Calculations on Pb2FeIrO8 [Cmmm] with r2SCAN yield a dNN(Ir–O) of 1.92 angstrom, a dNN(Fe–O) of 1.93 angstrom and a dNN(Pb–O) of 2.15 angstrom.

Calculations on Sr5Au6 [Cmmm] with r2SCAN yield an unscreened Drude plasma frequency ħω_p of 3.64 eV, a lowest unscreened intraband plasma energy over electric-field directions of 2.85 eV, a lowest plasmon frequency of 7.47 eV, a plasmonic figure of merit −ε′/ε″ at 633 nm of 0.31, a solar absorptance at zero transmittance of 46 % and a daylight transmission at 10 nm thickness of 44 %.

Calculations on a Pb atom occupying a Bi lattice site in Bi2W2O9 [Pbcn] with r2SCAN with HSE06 band edges yield a ZPL (e⁻ capture at q = 0) of 2.56 eV, a reorganisation energy λ for electron capture by a centre of charge 0 of 0.90 eV, a ⟨ħω⟩ (e⁻ capture, initial q = 0) of 61 meV, a classical barrier for nonradiative electron capture in the 0 charge state of 0.77 eV, a luminescence band maximum for radiative capture of an electron by the defect with charge 0 of 1.66 eV and a free-to-bound emission linewidth at room temperature (electron capture in charge state 0) of 0.61 eV.

Calculations on CaAg2MnBr6 [R-3] with HSE06 yield a theoretical band gap of 4.04 eV.

Calculations on 1L-CF/1L-WSeTe with r2SCAN+rVV10 with HSE06 band edges (remark: this method failed a lab check: barrier for holes) yield a VBO (WSeTe relative to CF) of 4.23 eV.

With r2SCAN, we obtain for Sc2CSe [R-3m] a worst-axis resistivity scaling figure of merit ρ0 × λ of 181 ×10⁻¹⁶ Ω m².

Calculations on MgGa2HfO6 [R3] with r2SCAN yield an average net Bader charge per Mg atom of 1.76 e, an average net Bader charge per Ga atom of 1.98 e, an average net Bader charge per Hf atom of 2.70 e and an average net Bader charge per O atom of -1.41 e.

With r2SCAN, we obtain for the (001) surface of Sr-åkermanite (Sr2MgSi2O7) [P-421m] (ending in 2 Sr over 2 O) a surface energy γ of 1.17 J/m2.